Computed values

With hybrid DFT (HSE06), we obtain for a pair made of fluorine substituting for oxygen and tungsten substituting for hafnium in ordered Hf$_{0.5}$Zr$_{0.5}$O$_{2}$ (space group Pc) (long-range-ordered alloy) a binding energy (positive if they attract) (Fermi level at the host's own trapped hole's level) of -0.41 eV, a binding energy (positive if they attract) (Fermi level at mid-gap) of -0.41 eV and a binding energy (positive if they attract) (between neutral defects) of 0.85 eV. With DFT (r2SCAN), we obtain for SnF2 (space group P42/mnm) an electron density of states mass of 2.4 m_e, an effective density of conduction states at 300 K of 9.1e+19 per cm³, a distance to the next conduction band of 0.00 eV, a hole mass of 1.3 m_e, a hole density of states mass of 2.2 m_e and an effective density of valence states at 300 K of 8.1e+19 per cm³. With DFT (r2SCAN), we obtain for VCo3Pd2 (space group C2/m) a shear modulus of 79 GPa and a Young's modulus of 207 GPa. With DFT (r2SCAN), we obtain for tetragonal LaCu$_{4}$P$_{3}$ (space group P4/mmm) (remark: metallic, and in good metals electrons carry most of the heat) a bulk over shear modulus of 2.40, a longitudinal sound speed of 5.15 km/s, a transverse sound speed of 2.67 km/s, a mean sound speed of 2.99 km/s, a Debye temperature of 354 K and a minimum lattice thermal conductivity of 0.93 W/(m K). With r²SCAN+rVV10, we obtain for monoclinic SbAsSe$_{3}$ (space group P2$_{1}$/m) a hole mass (at 15° from c) of 0.27 m_e, a hole mass (along b) of 1.5 m_e and a hole mass (at 15° from the normal to the bc plane) of 1.8 m_e. Calculations on monoclinic TlCmW$_{2}$O$_{8}$ (space group C2/c) with DFT (r2SCAN) yield an energy above hull of 0.0 meV/atom, a cohesive energy of 6.24 eV/atom, a density of 9.45 g/cm³, a net moment of 0.00 μB per formula unit and a formation energy with spin-orbit coupling of -2.498 eV/atom. Calculations on a copper vacancy in 2H-copper aluminum oxide (growth conditions giving the lowest defect formation energy) with r²SCAN with HSE06 band edges yield a formation energy with Fermi level at valence band top (charge 0) of 1.79 eV and a formation energy with Fermi level at valence band top (charge -1) of 1.96 eV. Calculations on monoclinic HgGeSe (space group C2/m) with r²SCAN+rVV10 yield a states at the Fermi level of 0.11 per eV per atom.